MgCdZn3O5 (R3m); r²SCAN; unit-cell volume (hexagonal axes, 30 atoms) 379.8 Å³